DFT results

crystal	space group	method	result
Al2GaN3	I-4m2, tetragonal	DFT (PBEsol)	conventional cell volume (Z = 2) 129.3 Å³
Bi4La4NiPt3	P-43m, cubic	HISS+SOC	conventional cell volume (12 atoms) 320.4 Å³